First-principles data

Formula & Space group & Method & Result \\
\hline
NbBaKSe$_{4}$ & P2$_{1}$/m, monoclinic & r2SCAN+rVV10 & conventional cell volume (Z = 2) 454.4 Å³ \\
CdMg$_{2}$S$_{2}$Te & P3m1, trigonal & r2SCAN & volume of the unit cell (6 atoms) 127.1 Å³ \\
VHfO$_{3}$ & R$\bar{3}$, rhombohedral & r2SCAN+U & cell volume V (hexagonal axes) 355.5 Å³; number of formula units Z 6; volume per atom 11.85 Å³ \\
ZnCa$_{5}$O$_{6}$ & Amm2, orthorhombic & MACE-MPA-0 (machine-learned potential) & conventional cell volume 382.1 Å³; number of atoms in the cell 24 \\
CdPbSe$_{2}$ & Pmn2$_{1}$, orthorhombic & PET-OMat-S (machine-learned potential) & unit-cell volume 225.2 Å³; number of formula units Z 2 \\
Ba$_{3}$SiSe$_{3}$SO & Cm, monoclinic & r2SCAN+D3(BJ)-ATM & volume of the conventional unit cell 532.2 Å³; number of atoms in the cell 18; volume per atom 29.57 Å³ \\
Pt$_{2}$SnHfSe$_{8}$ & P2/m, monoclinic & optB88-vdW & unit-cell volume (12 atoms) 292.5 Å³ \\
TaHf$_{2}$Si$_{2}$Ge & Cmmm, orthorhombic & r2SCAN & volume of the unit cell 205.7 Å³; number of formula units Z 2 \\
TiO$_{2}$ (titanium dioxide) & P321, trigonal & r2SCAN & cell volume (Z = 9) 276.2 Å³ \\
In2Ga3As5 & C2 & PBEsol & unit cell volume (20 atoms) 498.2 Å³ \\
CdGa2Se4 & P-42m & AM05 & cell volume (7 atoms) 180.8 Å³ \\
Mg$_{2}$STe & Cm, monoclinic & SevenNet-l3i5 (machine-learned potential) & cell volume 227.3 Å³; number of formula units Z 2; volume per atom 28.42 Å³ \\